β-Ti | EAM (force field) | unit cell volume (2 atoms) 35.67 Å³
AgPO4 [C2/c, #15] | DFT (r2SCAN) | conventional cell volume (Z = 4) 329.8 Å³